crystal & space group & functional & remark & magnetic moment per formula unit [μB] \\
\hline
FeAuTe2 & I-42d & r2SCAN+rVV10 & the magnetic order is undecided & 0.00 \\
rhombohedral Co3Cu4 & R3, No. 146 & DFT-r2SCAN & another spin order may be lower & 5.33 \\
CaTiF6 & Fm-3m & PBE0 & - & 0.00 \\
orthorhombic Sr3RuCrO7 & Amm2, No. 38 & DFT-r2SCAN & - & 0.11 \\